DFT results

r²SCAN+rVV10 run on GeClBr (Pnma) finished: unit cell volume (12 atoms) = 320.6 Å³, volume per atom = 26.72 Å³
r2SCAN run on NiPd5Si3 (I-4m2) finished: volume of the unit cell (18 atoms) = 266.7 Å³
r2SCAN run on KIn5S8 (C2/m) finished: volume of the conventional unit cell (Z = 2) = 670.9 Å³, volume per atom = 23.96 Å³
r2SCAN run on CeNiZn (P-62m) finished: unit cell volume (9 atoms) = 162.1 Å³, volume per atom = 18.01 Å³
r2SCAN run on Ni2CoPtAl4 (P4/mmm) finished: volume of the conventional unit cell (8 atoms) = 98.21 Å³, volume per atom = 12.28 Å³
HSE06 run on MnTi2O6 (P4_2/mnm) finished: unit cell volume (Z = 2) = 178.4 Å³
PBEsol run on WHf2VO8 (C222) finished: cell volume V = 309.5 Å³, number of formula units Z = 2
PET-MAD-S 1.6 (machine-learned potential) run on Sc4CuAu3Ga4 (Pm) finished: volume of the conventional unit cell (Z = 1) = 213.6 Å³
r2SCAN run on W4Fe5Ge (P4/mmm) finished: unit cell volume = 133.5 Å³, number of formula units Z = 1
r2SCAN run on Hf6V2Ge (P-3m1) finished: volume of the conventional unit cell = 550.5 Å³, number of formula units Z = 3, volume per atom = 20.39 Å³
r²SCAN+rVV10 run on NaSbF6 (R-3) finished: cell volume V (hexagonal axes, 24 atoms) = 337.0 Å³
PBEsol run on WNi2 (Immm) finished: unit-cell volume = 72.06 Å³, number of formula units Z = 2, volume per atom = 12.01 Å³